crystal; symmetry; method; result
Ba5Ga5Ge; P-6m2; r2SCAN; "nearest-neighbour Ga–Ga distance 2.63 Å; shortest Ba–Ga bond length 3.46 Å; shortest Ba–Ge bond length 3.46 Å"
Y3Ga8; C2/m, No. 12; r2SCAN; "nearest-neighbour Ga–Ga distance 2.42 Å; shortest Y–Ga bond length 3.01 Å"
Mg2Ga8Al; P4/mmm, No. 123; r2SCAN; "shortest Ga–Al bond length 2.71 Å; nearest-neighbour Ga–Ga distance 2.87 Å; shortest Mg–Ga bond length 2.90 Å"
Ca2Ir3CuGe4; P-4m2, No. 115; r2SCAN; "shortest Ir–Ge bond length 2.45 Å; shortest Cu–Ge bond length 2.48 Å; shortest Ca–Ir bond length 3.21 Å"
Rb3Cu2PdF9; C2; r2SCAN+U; "shortest Cu–F bond length 1.89 Å; shortest Pd–F bond length 2.12 Å; shortest Rb–F bond length 2.85 Å"
Mn2Ta9S6; P-62m, No. 189; r2SCAN; "shortest Ta–S bond length 2.43 Å; shortest Mn–Ta bond length 2.49 Å"
Ca2CdBr6; C2/m, No. 12; r2SCAN+rVV10; "shortest Cd–Br bond length 2.79 Å; shortest Ca–Br bond length 2.88 Å"
Pd2CuAu; R3m, No. 160; r2SCAN; "shortest Pd–Cu bond length 2.60 Å; nearest-neighbour Au–Au distance 2.78 Å"
CdB5O7F3; Cmc2_1, No. 36; r2SCAN; "shortest B–O bond length 1.36 Å; shortest B–F bond length 1.42 Å; shortest Cd–F bond length 2.27 Å"
BaNiZr2N4; Cmcm, No. 63; r2SCAN; "shortest Ni–N bond length 1.91 Å; shortest Zr–N bond length 2.15 Å; shortest Ba–N bond length 2.72 Å"
Rb3Ag2CeF9; P-3m1; r2SCAN; "shortest Ce–F bond length 2.18 Å; shortest Ag–F bond length 2.32 Å; shortest Rb–F bond length 2.76 Å"
HfCoNiPt; Pmmm, No. 47; r2SCAN; "shortest Hf–Co bond length 2.66 Å; shortest Ni–Pt bond length 2.66 Å"